First-principles data

Q: What does AM05 give for monoclinic BiVO2(SeO3)2 in P21/c, no. 14?
A: The conventional cell volume is 1357 Å³ and the number of formula units Z is 8.

Task: estimate the GAM result for rhombohedral LiSbSe2 in R-3m, no. 166.
Answer: cell volume (hexagonal axes) 301.6 Å³, number of formula units Z 3 and volume per atom 25.13 Å³